| formula | symmetry | theory | result |
|---|---|---|---|
| BrCl2RbSr | P4/mbm, tetragonal | r2SCAN+rVV10 shifted to the HSE06 gap | direct absorption edge (α = 1 μm⁻¹) 6.16 eV; computed onset–gap separation (E_onset − E_gap) 0.16 eV; direct absorption edge (α = 10 μm⁻¹) 7.04 eV; optical absorption coefficient for vertical transitions at a wavelength of 589 nm 0.00 per μm; theoretical maximum power conversion efficiency of a 0.5 μm thick solar cell from direct absorption 0.0 % |
| AsCaO4Rb | Cmcm, orthorhombic | r²SCAN | electron m* (∥ a) 0.43 m_e; electron effective mass along c 0.49 m_e; m_e*[010] 0.50 m_e |
| Au2BaGeSe4 | I222, orthorhombic | r2SCAN+rVV10 | electron density-of-states effective mass 0.46 m_e; effective density of states for electrons at T = 300 K 7.9e+18 cm⁻³; energy separation to the next conduction band 1.56 eV; effective mass of holes 0.45 m_e; m_h* (DOS) 0.60 m_e; effective density of states in the valence band at 300 K 1.2e+19 cm⁻³ |
| Li14N6O3P2 | P-3, trigonal | r²SCAN | B/G 1.19; longitudinal sound velocity 9.23 km s⁻¹; transverse wave speed c_T 5.81 km s⁻¹; average elastic wave velocity v_m 6.39 km s⁻¹; T_Debye 924 K; minimum phonon thermal conductivity 2.7 W/mK |
| Rb2Al2Si3O10 | Fdd2 | r²SCAN | occupation n_2p per O atom 5.2; oxygen 2p band centre (filled states only, valence band top at zero) -2.25 eV |
| Pd3SbTi2 | C2/m, monoclinic | r²SCAN | electronic density of states at the Fermi level N(E_F) 0.76 per eV per atom |
| CaHfP | P4/nmm, tetragonal | GGA-PBEsol | cell volume per atom 21.0 Å³ per atom |
| Cs3Mn4O36P12 | Cm, monoclinic | r2SCAN+U shifted to the HSE06 gap | RI (long-wavelength limit) 1.62; ε_∞ 2.61; optical constant n at 589 nm 1.78; Δn(λ → ∞) 0.108; double refraction for 589 nm light 0.509; direct absorption edge (α = 1 μm⁻¹) 1.53 eV |
| RbEuP4O12 | P21/c | r²SCAN | elastic constant C44 49.3 GPa; elastic constant C55 32.8 GPa; elastic constant C66 38.8 GPa; elastic constant C15 -6.5 GPa; elastic constant C25 -14.8 GPa; elastic constant C35 -11.2 GPa |
| Ag2O4P | Fddd, orthorhombic | r²SCAN | Ag-site V_zz -2.94 ×10²¹ V/m²; Ag-site field-gradient asymmetry parameter 0.69; P-site V_zz 0.31 ×10²¹ V/m²; P-site field-gradient asymmetry parameter 0.02; O-site V_zz -7.63 ×10²¹ V/m²; O-site field-gradient asymmetry parameter 0.91 |
| CoInPt6 | P4/mmm, tetragonal | r²SCAN | DOS at the Fermi level (SOC included) 0.83 per eV per atom |
| CuGa3Sr4 | Pmm2, orthorhombic | r²SCAN | unscreened plasma energy of the conduction electrons 2.77 eV; minimum unscreened plasma energy over polarizations 1.58 eV; lowest plasmon energy 10.50 eV; negative of the ratio of the real to the imaginary part of the permittivity at 633 nm 0.37; total solar absorptance of an opaque surface 46 %; daylight transmission at 10 nm thickness 44 % |